- Ca5Sb3 (P6_3/mcm), neutral antimony-site vacancy (VSb), Sb-rich growth conditions: r²SCAN+rVV10 unrelaxed defect formation energy 4.11 eV, total moment difference (final − initial) 1.1 Bohr magnetons
- Sc2SiSe (Cmcm), neutral silicon-site vacancy (VSi), Si-rich growth conditions: DFT-r2SCAN unrelaxed defect formation energy 2.78 eV, total moment difference (final − initial) 0.0 Bohr magnetons
- AgHg2InTe4 (I-42m), neutral mercury-site vacancy (VHg), Hg-rich growth conditions: r²SCAN+rVV10 unrelaxed defect formation energy 1.68 eV, total moment difference (final − initial) 0.0 Bohr magnetons
- alpha-ZrSi, neutral zirconium-site vacancy (VZr), Zr-rich growth conditions: DFT-r2SCAN unrelaxed defect formation energy 4.22 eV, total moment difference (final − initial) 0.0 Bohr magnetons
- ordered Hg0.5Zn0.5Te (I-42d), neutral zinc-site vacancy (VZn), Zn-rich growth conditions: r²SCAN+rVV10 unrelaxed defect formation energy 2.45 eV, total moment difference (final − initial) 0.0 Bohr magnetons
- anti-Ruddlesden–Popper Ca4Bi2O, neutral bismuth-site vacancy (VBi), Bi-rich growth conditions: r²SCAN+rVV10 unrelaxed defect formation energy 4.22 eV
- Mg5MnRh6 (Cmmm), neutral manganese-site vacancy (VMn), Mn-rich growth conditions: DFT-r2SCAN (remark: ends as Rh on Mn's site beside a vacancy of Rh) unrelaxed defect formation energy 3.76 eV, total moment difference (final − initial) 2.5 Bohr magnetons
- ordered AgTe0.5S1.5 (Cc), neutral sulfur-site vacancy (VS), 4a position, fractional coordinates 0.26, 0.46, 0.68, sulfur-rich environment: DFT-r2SCAN unrelaxed defect formation energy 1.37 eV, total moment difference (final − initial) 0.0 Bohr magnetons
- FeMo3S4 (P-1), neutral S vacancy, site 2i at 0.14 0.72 0.89, S-rich: DFT-r2SCAN unrelaxed defect formation energy 3.73 eV, total moment difference (final − initial) 0.0 Bohr magnetons
- AgTa2F12 (P-1), neutral tantalum-site vacancy (VTa), Ta-rich growth conditions: r²SCAN+rVV10 unrelaxed defect formation energy 24.72 eV
- D03-ordered Fe3Al, neutral aluminum-site vacancy (VAl), Al-rich growth conditions: DFT-r2SCAN unrelaxed defect formation energy 2.95 eV, total moment difference (final − initial) 0.3 Bohr magnetons
- brownmillerite Sr2Co2O5 (Ima2), neutral cobalt-site vacancy (VCo), 4a position, fractional coordinates 0, 0, 0.5, cobalt-rich environment: r²SCAN+U unrelaxed defect formation energy 4.97 eV, total moment difference (final − initial) -2.4 Bohr magnetons